Simulation summary

| Compound | Symmetry | Method | Remark | B/G ratio | Longitudinal sound velocity [km/s] | Transverse acoustic velocity [km/s] | Average elastic wave velocity v$_{m}$ [km/s] | Debye temperature T$_{D}$ [K] | Glass limit of κ$_{lat}$ [W m⁻¹ K⁻¹] |
|---|---|---|---|---|---|---|---|---|---|
| MoMnRh$_{2}$ | #139 | r2SCAN | metallic, and in good metals electrons carry most of the heat | 2.10 | 5.84 | 3.16 | 3.52 | 434 | 1.2 |
| Ba2La3Si7 | P-62m | r2SCAN | metallic, and in good metals electrons carry most of the heat | 1.83 | 4.63 | 2.60 | 2.90 | 291 | 0.62 |
| TiV$_{2}$Fe | #71 | r2SCAN | metallic, and in good metals electrons carry most of the heat | 2.17 | 6.99 | 3.73 | 4.17 | 528 | 1.5 |
| NdP | #225 | r2SCAN | - | 1.46 | 5.28 | 3.16 | 3.50 | 353 | 0.74 |